First-principles data

Formula & Space group & Case & Method & Remark & Result \\
\hline
V2WMn & F-43m & - & r2SCAN meta-GGA & - & Bader partial charge averaged over V sites 0.61 e; Bader partial charge averaged over W sites -0.77 e; Bader partial charge averaged over Mn sites -0.45 e \\
Hf4Fe & I4/m & at 6 GPa & SevenNet-0 (machine-learned potential) & - & frequency of the lowest Γ-point optical mode (negative values denote imaginary frequencies) 40.94 cm⁻¹ \\
Gd2B3C2 & Cmmm & +0.75% uniaxial strain along [001] & DFT (PBEsol) & - & net magnetic moment μ 2.02 Bohr magnetons per atom \\
MgCu2ZnO4 & Pmm2 & Pmm2 ordered phase, 67% dissimilar pairs & r2SCAN meta-GGA & - & volume 10.8 Å³/atom \\
Ce4Ni6Al23 & C2/m & (001) slab, outermost layer 2 Al, subsurface Al & r2SCAN meta-GGA & - & E_vac − EF 4.36 eV \\
yttrium niobate & Cmmm & - & MACE-MPA-0 (machine-learned potential) & - & E_form -3.14 eV atom⁻¹ \\
beta-Li2TiO3 & C2/c & holes & HSE06+SOC & - & S (300 K, doping 1e+18 cm⁻³) 702 uV/K; S (300 K, doping 1e+19 cm⁻³) 504 uV/K; S (300 K, doping 1e+20 cm⁻³) 307 uV/K; S (300 K, doping 1e+21 cm⁻³) 127 uV/K \\
monoclinic hafnium oxide & - & Hf-site Ti paired with Hf-site Si (Ti_Hf–Si_Hf) & r2SCAN meta-GGA & Si_Hf–Ti_Hf(-4) may not be converged; some electrons of Si_Hf(-2) may be the host's own & complex binding energy for Si_Hf^2- + Ti_Hf^2- -> (Si_Hf-Ti_Hf)^4- (isolated defects minus complex) -0.32 eV \\